Computed values

B1 aluminum nitride | AM05 | cell volume: 66.05 Å³ | number of atoms in the cell: 8